Computed values

At the PBEsol level, BeAlNi$_{2}$ (space group No. 225) shows a mean linear thermal expansion coefficient at 300 K of 11.16 10⁻⁶/K, a mean Grüneisen parameter at 300 K of 1.730, a heat capacity at constant pressure at 300 K of 87.88 J/(mol K) and an entropy at 298.15 K of 92.00 J/(mol K).